Calculated properties

ordered In0.25Ga0.25Al0.5N (Pm, #6)
functional: PBE+D4
unit cell volume: 95.42 Å³
number of atoms in the cell: 8
volume per atom: 11.93 Å³

Ti4Y3GdO12 (Pm, #6)
functional: SevenNet-0 (machine-learned potential)
remark: not the ground state
conventional cell volume: 236.2 Å³
number of formula units Z: 1

BePrN (Cmcm, #63)
functional: r2SCAN+rVV10
unit cell volume: 187.7 Å³
number of atoms in the cell: 12

PtAg3 (Pm-3m)
functional: r2SCAN
unit cell volume (4 atoms): 66.49 Å³
volume per atom: 16.62 Å³

TiRaF6 (R-3m, #166)
functional: r2SCAN
volume of the unit cell (hexagonal axes, 24 atoms): 362.9 Å³

PbIrFeMo (R3m, #160)
functional: PBEsol
unit cell volume (hexagonal axes, Z = 3): 189.4 Å³
volume per atom: 15.78 Å³

RhNbBa2Se6 (P-3m1, #164)
functional: r2SCAN
volume of the conventional unit cell: 264.1 Å³
number of formula units Z: 1

Nb3Ru (Pm-3n)
functional: OFR2
unit cell volume (8 atoms): 133.6 Å³

C24H12B2N4S4 (P-1, #2)
functional: r2SCAN+D3(BJ)
unit-cell volume (Z = 1): 559.3 Å³

A15 V3Ge (Pm-3n)
functional: PBEsol
unit cell volume (8 atoms): 104.0 Å³
volume per atom: 13.00 Å³

RhHoGe2 (Immm, #71)
functional: r2SCAN
volume of the conventional unit cell (Z = 8): 594.2 Å³

PtMg2O4 (Imma, #74)
functional: r2SCAN
cell volume (Z = 4): 309.7 Å³

MgSn4PbSe6 (P2/m, #10)
functional: MS-PBEl
unit cell volume (Z = 1): 322.8 Å³

tetradymite-type Sb2Te2Se (R-3m, #166)
functional: optB88-vdW
volume of the unit cell (hexagonal axes, 15 atoms): 475.1 Å³

Ge2Al2S5 (P-3m1)
functional: LDA
unit-cell volume (9 atoms): 162.2 Å³

GeSi2P4 (P21/m, #11)
functional: PBEsol
unit cell volume (14 atoms): 306.7 Å³

Al4CuRu3 (Pmmm, #47)
functional: r2SCAN
volume of the unit cell: 105.3 Å³
number of formula units Z: 1

CsAlSeS (Ama2)
functional: PET-OMAD-S (machine-learned potential)
volume of the unit cell: 557.3 Å³
number of formula units Z: 4

TlTaSe3 (Pnma)
functional: PET-OMAD-S (machine-learned potential)
cell volume V: 499.0 Å³
number of formula units Z: 4

WLi3O3F3 (R3, #146)
functional: r2SCAN
unit cell volume (hexagonal axes, Z = 3): 305.6 Å³
volume per atom: 10.19 Å³

ordered In0.5Ga0.5As0.5P0.5 (R3m, #160)
functional: HSE06
cell volume V (hexagonal axes, 24 atoms): 591.4 Å³

Tl4TeSe5 (I4/m, #87)
functional: r2SCAN+rVV10
cell volume V: 546.4 Å³
number of formula units Z: 2

CrGa15Cu16Se24S8 (P1, #1)
functional: r2SCAN
conventional cell volume (64 atoms): 1341 Å³
volume per atom: 20.95 Å³

VGd (P4/nmm, #129)
functional: r2SCAN
volume of the conventional unit cell: 94.92 Å³
number of atoms in the cell: 4
volume per atom: 23.73 Å³